Simulation summary

formula & symmetry & functional & result \\
\hline
Nb$_{2}$MoCu & P4/mmm, No. 123 & r2SCAN & DOS(E$_{F}$) 0.90 per eV per atom \\
Sc2TaB6 & P6/mmm & r2SCAN & average Bader charge of Sc 1.57 e; average Bader charge of Ta 1.50 e; average Bader charge of B -0.77 e \\